DFT results

When Cr6GaGe [Pm-3] is calculated with r2SCAN-L, the calculated band gap is 0.00 eV.
When CsNdS2 [P6_3/mmc] (under 3 GPa) is calculated with LDA+U, the volume is 27.3 Å³/atom.
We ran HSE06+SOC on the AlN/AlGaN (31.25% Al) interface grown on AlN(0001) and found that its electron barrier from the first layer into the second is -1.050 eV, its calculated first layer's gap is 5.636 eV and its calculated second layer's gap is 3.965 eV.
When MgCo2V2O8 [C2/m] is calculated with r2SCAN+U, the rms displacement at 298 K (V, a) is 0.058 Å, the rms displacement at 298 K (V, b) is 0.066 Å, the rms displacement at 298 K (V, c) is 0.061 Å, the rms displacement at 298 K (O, a) is 0.079 Å, the rms displacement at 298 K (O, b) is 0.080 Å and the rms displacement at 298 K (O, c) is 0.080 Å.